| compound | symmetry | case | measured | functional | result |
|---|---|---|---|---|---|
| O8Si2WZr | Pm, no. 6 | - | - | PBE | calculated band gap 0.0 eV |
| sodium hydrogen selenide | R3m, no. 160 | - | - | r2SCAN, averaged at 300 K | average hole effective mass 1.15 m_e |
| antimony selenoiodide | Pmn21, no. 31 | - | SbSeI (Pnma): formation enthalpy = -22.3 kcal/mol (vapour pressure measurement) | r2SCAN+rVV10 | formation energy -0.3 eV atom⁻¹ |
| Rb2LiAlF6 | Fm-3m | compare: structure | - | PBEsol | volume calculated with the PBEsol functional 13.13 Å³ per atom; formation energy calculated with the PBEsol functional -3.191 eV atom⁻¹ |
| TlY3Se5 | P21/m | - | - | r2SCAN+rVV10 | formation energy -1.9 eV atom⁻¹ |
| Hf3Se8Zr | P2/m, no. 10 | 2D form, 2 layers | - | PET-OMAD-S+D3(BJ) (machine-learned potential) | cleavage energy E_cl 0.8 J/m² |
| CoCsO6Ti2 | Immm, no. 71 | - | - | r2SCAN+rVV10 | formation energy -2.7 eV atom⁻¹ |
| PdSeO3 | P21/m | - | - | r2SCAN+rVV10 | volumetric mass density 5.16 g cm⁻³; E_hull (compound itself excluded from the hull) 5 meV per atom; E_coh per atom 3.84 eV atom⁻¹ |
| NaSe2Y | R-3m, no. 166 | -0.8% biaxial strain in the (0001) plane | - | HSE06@PBE | calculated band gap 2.7 eV |
| titanium nickel tin | F-43m, no. 216 | on the lattice of HfNiSn | - | PW91 | lowest ω_opt(Γ) (< 0 if imaginary) 183.1 1/cm |
| Fe2VSbO6 | P1 | - | - | r2SCAN+U | formation energy -1.8 eV atom⁻¹ |
| Cr5LiSe8 | C2/m, no. 12 | - | - | r2SCAN fit to orders | spin-wave bandwidth from exchange constants fitted to magnetic orderings 94 meV; Weiss constant from a fit to ordered spin states 356 K; spin wave stiffness coefficient from exchange constants fitted to spin configurations 137 meV Å² |